Computed values

r2SCAN meta-GGA run on YZrW4 (space group F-43m, #216) finished: plasma frequency = 4.08 eV, rms Fermi velocity = 4.10 ×10⁵ m/s, resistivity times mean free path = 13.9 ×10⁻¹⁶ Ω m²
r2SCAN meta-GGA run on Mo2Al8Si (space group C2/m, #12) finished: plasma frequency = 3.01 eV, rms Fermi velocity = 3.88 ×10⁵ m/s, resistivity times mean free path = 23.2 ×10⁻¹⁶ Ω m², lowest plasma frequency = 2.61 eV, highest plasma frequency = 3.61 eV, resistivity times mean free path along best axis = 18.2 ×10⁻¹⁶ Ω m²